Computed values

formula; symmetry; system; method; remark; result
BaSrCa2Au; P4/mmm; -; r²SCAN; -; "energy above hull 59 meV/atom; cohesive energy 2.62 eV/atom; states at Fermi level 0.73 per eV per atom; unenhanced Sommerfeld coefficient 8.60 mJ/(mol K²); density 3.74 g/cm³; formation energy with spin-orbit coupling -0.343 eV/atom"
tetragonal Al4Nb2Lu; I4/mmm; under biaxial strain of +2% in the (001) plane; PBEsol+DMFT; -; electronic heat capacity coefficient γ 8.407 mJ/(mol K²)
Ba4SnSb4; P42/nmc; -; r²SCAN+rVV10; -; "vibrational entropy (50 K) 95.4 J/(mol K); vibrational entropy (100 K) 213.3 J/(mol K); vibrational entropy (200 K) 357.3 J/(mol K); vibrational entropy (298 K) 444.6 J/(mol K); vibrational entropy (600 K) 600.3 J/(mol K); vibrational entropy (1000 K) 714.6 J/(mol K)"
monoclinic Hf6ScN; C2/c; -; r²SCAN; -; "energy above hull 35 meV/atom; cohesive energy 6.39 eV/atom; states at Fermi level 0.69 per eV per atom; unenhanced Sommerfeld coefficient 12.96 mJ/(mol K²); density 11.64 g/cm³; formation energy with spin-orbit coupling -0.517 eV/atom"
Mg2Ag2Zn; C2/m; -; r²SCAN; -; "energy above hull 75 meV/atom; cohesive energy 2.24 eV/atom; states at Fermi level 0.27 per eV per atom; unenhanced Sommerfeld coefficient 3.15 mJ/(mol K²); density 6.22 g/cm³"
tetragonal Al2CuSe4; P-42m; -; r²SCAN; -; "energy above hull 43 meV/atom; cohesive energy 3.77 eV/atom; states at Fermi level 0.60 per eV per atom; unenhanced Sommerfeld coefficient 9.94 mJ/(mol K²); density 4.40 g/cm³"
tetragonal Au3MnSr2Sb4; P-4m2; -; r²SCAN+rVV10; -; "energy above hull 91 meV/atom; cohesive energy 3.58 eV/atom; states at Fermi level 0.15 per eV per atom; unenhanced Sommerfeld coefficient 3.5 mJ/(mol K²); density 8.56 g/cm³; formation energy with spin-orbit coupling -0.582 eV/atom"
glassy Ge27As31Te42 (at.%); -; -; r²SCAN+rVV10; a learned potential made the glass; "vibrational entropy at 300 K 5.21 k_B per atom; zero-point energy 23.7 meV/atom"
EuMg2Sb2; P-3m1; -; r²SCAN+rVV10; -; "vibrational entropy (50 K) 27.5 J/(mol K); vibrational entropy (100 K) 74.0 J/(mol K); vibrational entropy (200 K) 144.5 J/(mol K); vibrational entropy (298 K) 190.5 J/(mol K); vibrational entropy (600 K) 275.5 J/(mol K); vibrational entropy (1000 K) 338.5 J/(mol K)"
orthorhombic Ga8Co2Ce; Pbam; -; r²SCAN; -; "energy above hull 0.0 meV/atom; cohesive energy 3.64 eV/atom; states at Fermi level 0.29 per eV per atom; unenhanced Sommerfeld coefficient 7.6 mJ/(mol K²); density 7.72 g/cm³"
cubic Cr4BeCuSe8; F-43m; -; r²SCAN; -; "energy above hull 9 meV/atom; cohesive energy 3.77 eV/atom; states at Fermi level 0.40 per eV per atom; unenhanced Sommerfeld coefficient 13.2 mJ/(mol K²); density 5.52 g/cm³"
hexagonal CuNi5; P-6m2; under biaxial strain of +0.75% in the (0001) plane; PBEsol+DMFT; -; electronic heat capacity coefficient γ 134.52 mJ/(mol K²)
HNiSe2; Pmn21; -; PBEsol+DMFT; -; electronic heat capacity coefficient γ 2.892 mJ/(mol K²)
HfTa3Mo4; P4/mmm; -; r²SCAN; -; "energy above hull 55 meV/atom; cohesive energy 6.72 eV/atom; states at Fermi level 0.96 per eV per atom; unenhanced Sommerfeld coefficient 18.16 mJ/(mol K²); density 13.53 g/cm³; formation energy with spin-orbit coupling -0.131 eV/atom"
glassy B2O3–CaO (53.8 mol% B2O3, 46.2 mol% CaO); -; -; r²SCAN+rVV10; a learned potential made the glass; "vibrational entropy at 300 K 1.76 k_B per atom; zero-point energy 112 meV/atom"
rhombohedral V2PtGe4; R-3m; fixed PtNi2Ge4 cell; PBEsol+DMFT; -; electronic heat capacity coefficient γ 40.075 mJ/(mol K²)